- boron antimonide (P4₂/mnm, #136), [110], [001] shear strain component = +1.2%: PBEsol calculated energy band gap 0.53 eV
- monoclinic ZrO2 (P21/c), Ga on Zr's site next to Sr on Zr's site: HSE06 metastable (3-/2-) CTL above the VBM 1.79 eV, metastable (3-/2-) CTL below the CBM 3.42 eV
- GaAs₀.₁₂₅Sb₀.₈₇₅–GaSb heterointerface, coherently strained to (001)-oriented InP₀.₇₅Sb₀.₂₅: HSE06 with spin–orbit coupling CBO (GaSb − GaAs₀.₁₂₅Sb₀.₈₇₅) 0.168 eV, VBO (GaAs₀.₁₂₅Sb₀.₈₇₅ − GaSb) -0.098 eV, calculated band gap of GaAs₀.₁₂₅Sb₀.₈₇₅ 0.576 eV, calculated band gap of GaSb 0.646 eV
- RbLuO₂ (P6₃/mmc, #194): r2SCAN mean Bader atomic volume of rubidium 22.0 Å³, mean Bader atomic volume of lutetium 12.2 Å³, mean Bader atomic volume of oxygen 15.3 Å³
- Mg₃Si₄O₁₀(O₂) (Cc, #9): r2SCAN+rVV10 second-order elastic constant C46 -3.8 GPa
- ThIrIn₅ (P4/mmm, #123): r2SCAN Th 6d PDOS at EF (states/eV/Th atom) 0.52, Th 5f PDOS at EF (states/eV/Th atom) 0.67, Ir 5d PDOS at EF (states/eV/Ir atom) 0.41, In 5s PDOS at EF (states/eV/In atom) 0.077, In 5p PDOS at EF (states/eV/In atom) 0.31
- LaPbSbO₆ (P312, #149): revTPSS (remark: doubtful: it includes the strain energy of another functional's geometry) formation enthalpy -1.88 eV/atom
- Ta₃Os (Pm3̄n, #223), +1.5% strain along [110], no Poisson relaxation: MS2 N(E) within ~0.2 eV of EF 0.593 states/eV per atom
- ScCu4Zn4 (I4/mmm): r2SCAN volume-normalised absorption cross-section of a small spherical particle in water over 400–700 nm 18 μm²/μm³, volume-normalised absorption cross-section of a small spherical particle in water over 700–1350 nm 3.6 μm²/μm³
- KGeBiI₆ (P312, #149): MS0 (remark: doubtful: it includes the strain energy of another functional's geometry) formation enthalpy -0.76 eV/atom
- Cs₃K₃HgF₈ (R3̄m, #166): r2SCAN mean Bader effective charge QB of Cs 0.90 e, mean Bader effective charge QB of K 0.89 e, mean Bader effective charge QB of Hg 1.26 e, mean Bader effective charge QB of F -0.83 e
- gratonite Pb₉As₄S₁₅: r2SCAN+rVV10 mean Bader effective charge QB of Pb 1.09 e, mean Bader effective charge QB of As 0.82 e, mean Bader effective charge QB of S -0.87 e
- CaMgIn (P63/mmc): r2SCAN nearest-neighbour Mg–In distance 2.92 Å, nearest-neighbour Ca–Mg distance 3.44 Å
- carbon ditelluride (Pa3̄, #205), pressurized to 1.5 GPa: rSCAN calculated energy band gap 1.07 eV
- CaInVF6 (P312), -2.25% uniaxial strain along [0001]: HSEsol (remark: without LO-TO splitting) top zone-centre optical mode 518 cm⁻¹
- Ba₂Te₃O₈ (C2/c, #15): r2SCAN and r2SCAN+rVV10 optical permittivity ε_opt 2.78, lattice contribution to the static dielectric constant 3.96, real part of the refractive index 1.67, birefringence magnitude 0.187, optical reflectivity at photon energies below Eg 0.063, electronic polarisability 28.0 Å³ per formula unit
- TlCu₂NbS₄ (Ama2, #40): r2SCAN hole effective mass along the a axis 0.68 mₑ, effective hole mass parallel to b 6.0 mₑ, hole effective mass along the c axis 6.2 mₑ
- K4H2ClBr (P2/m), +3% biaxial strain in the (001) plane, other dimensions held: HSE06 (remark: without LO-TO splitting) top zone-centre optical mode 561 cm⁻¹
- RbCaInCl₄ (I4mm, #107): r2SCAN with spin–orbit coupling spin-splitting energy ΔE (VB) 11 meV, conduction band spin-splitting energy 10 meV, conduction-band spin-splitting coefficient α 0.12 eV Å
- ScNi4Au (F-43m): r2SCAN with spin–orbit coupling mL(Ni) with spins along the a direction 0.029 Bohr magnetons
- BiCu2RuO6 (C2/c): r2SCAN+U total magnetic moment per atom 0.10 Bohr magnetons per atom
- Cs₂GeSe₃ (C2/m, #12): r2SCAN+rVV10 electron effective mass me* at 21° to [101] 1.3 mₑ, electron effective mass along [010] 1.9 mₑ, me* along [101̄] 3.5 mₑ
- Sr₃Mg₅Zn₆ (Immm, #71): r2SCAN mean Bader atomic volume of strontium 22.2 Å³, mean Bader atomic volume of magnesium 16.1 Å³, mean Bader atomic volume of zinc 30.8 Å³
- Cu₃Co₉O₁₆ (C222, #21): r2SCAN+U energy above hull (E_hull) 5 meV/atom, mass density 6.23 g cm⁻³
- Na₂TlInI₄ (P2/m, #10): MACE-MPA-0 (machine-learned potential) lowest zone-centre optic mode frequency (negative when imaginary) 23.96 cm⁻¹
- BaCuAlGe₂ (I4̄m2, #119): r2SCAN absorptive part ε2 of the interband dielectric function averaged from 800 to 2500 nm 24
- Ti₂MnGa₅ (P4/mmm, #123): PBEsol maximum local magnetic moment 1.60 Bohr magnetons, net magnetization 0.00 T, abs((N_↑ − N_↓)/(N_↑ + N_↓)) at EF 0.00 %, energy gain of the FM state over the most stable alternative spin configuration -9 meV per magnetic atom
- CaCu5-type NdPt₅: r2SCAN product of resistivity and electron mean free path along the least favourable axis 13.3 ×10⁻¹⁶ Ω m²
- AgZn₂Al₃ (Cmc2₁, #36): r2SCAN second-order elastic constant C11 166 GPa, second-order elastic constant C12 46.0 GPa, second-order elastic constant C13 43.9 GPa, second-order elastic constant C22 138 GPa, second-order elastic constant C23 70.7 GPa, second-order elastic constant C33 122 GPa
- Ti₅NbC₅ (C2/m, #12): r2SCAN with the coupling to phonons Sommerfeld coefficient γ (r2SCAN, SOC-corrected where applicable) 11.08 mJ/(mol K²)
- In₄GaAs₃Sb₂ (R3m, #160), (112̄0) in-plane biaxial strain of +0.5%: optB88-vdW average volume per atom 31.8 A^3/atom
- TiO₂(112) (I4₁/amd) deposited on perovskite CaSnO₃(010): r2SCAN+rVV10 ideal work of separation 1.91 J m-2, shortest distance across the interface 2.00 Å, potential step due to the interface dipole 1.42 eV